Simulation summary

Formula & Space group & Functional & Reflectance (λ = 450 nm) [%] & Reflectance (λ = 550 nm) [%] & Reflectance (λ = 633 nm) [%] & Reflectance (λ = 650 nm) [%] \\
\hline
Zr2Au3Al & Fmmm & r2SCAN & 55 & 61 & 62 & 61 \\
Pd6Zn5 & Immm & r2SCAN & 54 & 55 & 59 & 60 \\